First-principles data

DFT-HSE06 run on InGaZnO4 (space group P2/m), Al on Ga's site next to a vacancy of Ga, an ordered alloy (remark: the host may rearrange around Al_Ga–v_Ga(0); Al_Ga–v_Ga can rearrange into a lower defect; the host may rearrange around v_Ga(0); v_Ga can rearrange into a lower defect) finished: pairing energy (positive = bound) for EF at the VBM = 0.04 eV, pairing energy (positive = bound) for EF at midgap = 0.04 eV, pairing energy (positive = bound) for neutral defects = 0.04 eV
DFT-r2SCAN run on quartz-type GeO2, defect pair of a silicon-on-germanium substitution and an yttrium-on-germanium substitution (SiGe–YGe) (remark: Si_Ge–Y_Ge can rearrange into a lower defect; the host may rearrange around Si_Ge–Y_Ge(+2); Y_Ge can rearrange into a lower defect; the host may rearrange around Y_Ge(+2); a lower state of Y_Ge(+2) may be missing) finished: pairing energy (positive = bound) for (Si(Ge)-Y(Ge))[+2] formed from Si(Ge)[0] + Y(Ge)[+2] = 0.11 eV
PBE0 run on HfO2 (space group Pca21), Al on Hf's site next to Ti on Hf's site (remark: the host may rearrange around Al_Hf–Ti_Hf(+1)) finished: pairing energy (positive = bound) for (Al(Hf)-Ti(Hf))[+1] formed from Al(Hf)[0] + Ti(Hf)[+1] = 0.35 eV
DFT-r2SCAN run on ZrSiO4 (space group I41/amd), N on O's site next to P on Si's site (remark: the host may rearrange around N_O–P_Si(+3)) finished: pairing energy (positive = bound) for (N(O)-P(Si))[+3] formed from N(O)[+2] + P(Si)[+1] = -0.83 eV
DFT-HSE06 run on wurtzite AlN (space group #186), defect pair of a carbon-on-nitrogen substitution and a zirconium-on-aluminum substitution (CN–ZrAl) (remark: C_N–Zr_Al(+4) may not be converged; C_N(+5) may not be converged) finished: pairing energy (positive = bound) for EF at the VBM = -1.12 eV
PBE0 run on monoclinic ZrO2, defect pair of a scandium-on-zirconium substitution and a silicon-on-zirconium substitution (ScZr–SiZr) finished: pairing energy (positive = bound) for (Sc(Zr)-Si(Zr))[0] formed from Sc(Zr)[-1] + Si(Zr)[+1] = 0.38 eV, pairing energy (positive = bound) for (Sc(Zr)-Si(Zr))[-1] formed from Sc(Zr)[-1] + Si(Zr)[0] = 0.26 eV
DFT-HSE06 run on α-quartz SiO2 (space group P3221), C on Si's site next to interstitial F (remark: C_Si–F_i(0) can rearrange into a lower defect; C_Si–F_i can rearrange into a lower defect; F_i can rearrange into a lower defect) finished: pairing energy (positive = bound) for (C(Si)-F(i))[0] formed from C(Si)[0] + F(i)[0] = 1.04 eV
DFT-r2SCAN run on alpha-Al2O3 (space group #167), defect pair of a nitrogen-on-oxygen substitution and hydrogen at an interstitial site (N(O)–H(i)) finished: pairing energy (positive = bound) for (N(O)-H(i))[+2] formed from N(O)[+1] + H(i)[+1] = -0.32 eV, pairing energy (positive = bound) for (N(O)-H(i))[+1] formed from N(O)[0] + H(i)[+1] = 0.54 eV, pairing energy (positive = bound) for (N(O)-H(i))[0] formed from N(O)[-1] + H(i)[+1] = 2.42 eV, pairing energy (positive = bound) for (N(O)-H(i))[-2] formed from N(O)[-1] + H(i)[-1] = -0.42 eV
DFT-HSE06 run on rutile SnO2 (space group P42/mnm), Al on Sn's site next to F on O's site finished: pairing energy (positive = bound) for EF at the VBM = 0.14 eV, pairing energy (positive = bound) for EF at midgap = 0.80 eV, pairing energy (positive = bound) for EF at the CBM = 0.80 eV, pairing energy (positive = bound) for neutral defects = 2.89 eV
DFT-HSE06 run on zinc-blende ZnS, defect pair of a silver-on-zinc substitution and a sodium-on-zinc substitution (AgZn–NaZn) finished: pairing energy (positive = bound) for EF at midgap = -0.49 eV, pairing energy (positive = bound) for EF at the CBM = -0.49 eV, pairing energy (positive = bound) for neutral defects = 1.00 eV
DFT-HSE06 run on β-SiC, carbon divacancy (VC–VC) finished: pairing energy (positive = bound) for (v(C)-v(C))[+4] formed from v(C)[+2] + v(C)[+2] = -1.38 eV, pairing energy (positive = bound) for (v(C)-v(C))[+3] formed from v(C)[+1] + v(C)[+2] = -0.09 eV, pairing energy (positive = bound) for (v(C)-v(C))[+2] formed from v(C)[+1] + v(C)[+1] = 1.14 eV, pairing energy (positive = bound) for (v(C)-v(C))[+1] formed from v(C)[0] + v(C)[+1] = 1.55 eV, pairing energy (positive = bound) for (v(C)-v(C))[0] formed from v(C)[0] + v(C)[0] = 1.55 eV
DFT-HSE06 run on Hf1 O4 Zr1 (space group #7), defect pair of a missing zirconium atom and hydrogen at an interstitial site (v(Zr)–H(i)), ordered alloy (remark: the host may rearrange around v_Zr–H_i(+2); a lower state of v_Zr–H_i(+2) may be missing; v_Zr(0) can rearrange into a lower defect; the host may rearrange around v_Zr(0); v_Zr can rearrange into a lower defect) finished: pairing energy (positive = bound) for (v(Zr)-H(i))[+2] formed from v(Zr)[0] + H(i)[+1] + h⁺ = 1.58 eV
PBE0 run on bixbyite In2O3, defect pair of a carbon-on-oxygen substitution and a tin-on-indium substitution (CO–SnIn) (remark: C_O–Sn_In(+7) has rearranged away from the named sites; C_O–Sn_In(+7) may not be converged; C_O(+6) may not be converged) finished: pairing energy (positive = bound) for (C(O)-Sn(In))[+7] formed from C(O)[+6] + Sn(In)[+1] = -2.36 eV
DFT-HSE06 run on diamond cubic Si (space group #227), defect pair of aluminum at a substitutional site and nitrogen at a substitutional site (AlSi–NSi) finished: pairing energy (positive = bound) for EF at the VBM = 1.60 eV, pairing energy (positive = bound) for EF at midgap = 1.49 eV, pairing energy (positive = bound) for EF at the CBM = 0.77 eV, pairing energy (positive = bound) for neutral defects = 2.06 eV
DFT-HSE06 run on wurtzite ZnO, defect pair of a nitrogen-on-oxygen substitution and a sulfur-on-oxygen substitution (NO–SO) (remark: N_O–S_O(+4) may not be converged; N_O–S_O can rearrange into a lower defect; the host may rearrange around N_O(+3); the host may rearrange around S_O(+2)) finished: pairing energy (positive = bound) for EF at the VBM = 0.74 eV